{"compound": "LiMn3O6", "space_group": "Cm", "method": "r2SCAN", "unit-cell volume [Å³]": 190.0, "number of formula units Z": 2, "volume per atom [Å³]": 9.500}
{"compound": "YWO4", "space_group": "P2/c", "method": "r2SCAN", "unit cell volume [Å³]": 145.9, "number of atoms in the cell": 12}